{"compound": "Ga2AlSb3", "space_group": "I-4m2, No. 119", "system": "Si dopant on an Al site (Si_Al)", "method": "r2SCAN+rVV10 with HSE06 band edges", "unpaired electron count at charge +1": 0.00, "unpaired electron count at charge 0": 1}